Computed values

EuAgSF (P4/nmm, no. 129)
functional: GGA-PBEsol
spin polarisation near the Fermi level: 97.83 %
largest spin moment on one atom: 6.563 μB

NiAgB₂Cl₈ (P3̄m1, no. 164)
functional: r2SCAN meta-GGA
spin polarisation near the Fermi level: -100 %
largest spin moment on one atom: 0.945 μB